Computed values

Within DFT (PBEsol), rhombohedral Cd₅S₃SeTe (R3m) is found to have a volume of the conventional unit cell (hexagonal axes) of 649.4 Å³ and a number of atoms in the cell of 30.

tetragonal HgZnSn₂As₄ (I-4) was studied in HSE06 hybrid DFT, where its volume of the conventional unit cell equals 431.0 Å³ and its number of formula units Z equals 2.

rhombohedral CaWO₄ (R-3m) was studied in DFT (PBEsol), where its volume of the conventional unit cell (hexagonal axes) equals 199.3 Å³ and its number of formula units Z equals 3.

rhombohedral ZrSSe (R3m) was studied in r²SCAN+D3(BJ), where its volume of the conventional unit cell (hexagonal axes) equals 216.2 Å³ and its number of atoms in the cell equals 9.

Within DFT (PBEsol), tetragonal PbTiO₃ (P4mm) is found to have a volume of the conventional unit cell of 62.93 Å³, a number of formula units Z of 1 and a volume per atom of 12.59 Å³.

Within PET-MAD-S 1.6 (machine-learned potential), HfCu3Se2S2 (Cmm2) is found to have a volume of the conventional unit cell (Z = 2) of 352.2 Å³.

Within r²SCAN+rVV10, hexagonal AcH₃ (P6₃/m) is found to have a volume of the conventional unit cell of 142.2 Å³ and a number of formula units Z of 2.

Within DFT (PBE), fluorite-type CoSi2 (Fm-3m) is found to have a volume of the conventional unit cell of 155.0 Å³ and a number of formula units Z of 4.

Within r2SCAN meta-GGA, Mg2Rh3Ga (P4/mmm) is found to have a volume of the conventional unit cell of 85.68 Å³ and a number of formula units Z of 1.

Within r2SCAN meta-GGA, hexagonal Zr₆PdP₂ (P-62m) is found to have a volume of the conventional unit cell of 174.1 Å³ and a number of formula units Z of 1.

Within MACE-MPA-0 (machine-learned potential), tetragonal La₂TiGaO₆ (P4/mmm) is found to have a volume of the conventional unit cell (Z = 1) of 121.6 Å³ and a volume per atom of 12.16 Å³.

Within r²SCAN+U, FeF3 (R3) is found to have a volume of the conventional unit cell (hexagonal axes) of 736.2 Å³ and a number of formula units Z of 15.

Within HISS, tetragonal Li₄PtO₄ (I4/m) (remark: doubtful: it relaxed to a cell whose proportions differ from the given one's by over 8%) is found to have a volume of the conventional unit cell of 183.3 Å³ and a number of atoms in the cell of 18.

Within HSE06 hybrid DFT, orthorhombic WCu₆Al₅ (Cmmm) is found to have a volume of the conventional unit cell of 323.2 Å³ and a number of formula units Z of 2.

Within r²SCAN+rVV10, TlAgCd2Se4 (I-42m) is found to have a volume of the conventional unit cell (Z = 2) of 456.8 Å³.

C15 LuRh₂ was studied in RPBE, where its volume of the conventional unit cell (Z = 8) equals 427.4 Å³.

Within WC, NiAs-type IrSn (P6₃/mmc) is found to have a volume of the conventional unit cell of 76.93 Å³, a number of atoms in the cell of 4 and a volume per atom of 19.23 Å³.

trigonal MgPb₅Se₃Te₃ (P3m1) was studied in PBE+D3(BJ), where its volume of the conventional unit cell (Z = 1) equals 469.9 Å³ and its volume per atom equals 39.16 Å³.

Within r²SCAN+rVV10, HfNb6C (I4/mmm) is found to have a volume of the conventional unit cell of 269.3 Å³ and a number of formula units Z of 2.

Within HSE12s, tetragonal MoPt₃Al₂ (P4/mmm) is found to have a volume of the conventional unit cell (Z = 1) of 86.25 Å³ and a volume per atom of 14.38 Å³.

monoclinic GaAlN₂ (Cm) was studied in SevenNet-l3i5 (machine-learned potential), where its volume of the conventional unit cell equals 178.6 Å³ and its number of atoms in the cell equals 16.

Within MACE-MPA-0 (machine-learned potential), trigonal La₃ScO₆ (P3m1) is found to have a volume of the conventional unit cell of 152.8 Å³ and a number of atoms in the cell of 10.

Within r2SCAN meta-GGA, Ba2Ru3O10 (C2/m) is found to have a volume of the conventional unit cell (Z = 2) of 422.3 Å³.

alpha-Y was studied in DFT (PBEsol), where its volume of the conventional unit cell (2 atoms) equals 62.72 Å³ and its volume per atom equals 31.36 Å³.